DFT results

N on the O site in LaNbO4 in I41/a, #88 was studied in r2SCAN with HSE06 band edges (remark: further charges may be stable), where its zero-phonon transition energy for electron capture by the q = 0 defect equals 3.67 eV, its reorganization energy for electron capture by the q = 0 defect equals 1.12 eV, its ⟨ħω⟩ (e⁻ capture, initial q = 0) equals 57 meV, its lower limit on the Huang–Rhys factor for electron capture by a center of charge 0 equals 19.6, its classical barrier height E_b for radiationless electron capture at defect charge 0 equals 1.45 eV and its emission maximum assuming radiative electron capture by a center of charge 0 equals 2.55 eV.
Within r2SCAN with HSE06 band edges, N on the O site in cation-ordered rock-salt Li3NbO4 (crystallographic site 8c, frac. coords. [0.11, 0.11, 0.11]) (remark: further charges may be stable) is found to have a zero-phonon transition energy for electron capture by the q = 0 defect of 3.49 eV, a reorganization energy for electron capture by the q = 0 defect of 1.15 eV, a ⟨ħω⟩ (e⁻ capture, initial q = 0) of 64 meV, a lower limit on the Huang–Rhys factor for electron capture by a center of charge 0 of 17.9, a classical barrier height E_b for radiationless electron capture at defect charge 0 of 1.19 eV and an emission maximum assuming radiative electron capture by a center of charge 0 of 2.34 eV.